Calculations on hexagonal TaV [P63/mmc] with r²SCAN yield a unit cell volume (Z = 6) of 189.4 Å³.
With PET-OMat-S (machine-learned potential), we obtain for Si5C3 [P-43m] a unit cell volume of 101.6 Å³, a number of atoms in the cell of 8 and a volume per atom of 12.70 Å³.
Calculations on monoclinic Cd3Zn7Al4Se15 [Cm] with r²SCAN yield a conventional cell volume of 1404 Å³, a number of formula units Z of 2 and a volume per atom of 24.21 Å³.
Calculations on tetragonal Ag2CuNTe4 [P-421m] with r2SCAN+SOC yield a volume of the unit cell of 410.8 Å³, a number of atoms in the cell of 16 and a volume per atom of 25.67 Å³.